## VS (hexagonal, P63/mmc, Z = 2)
Measured results
unit cell volume: 57.19 Å³, or 14.30 Å³ per atom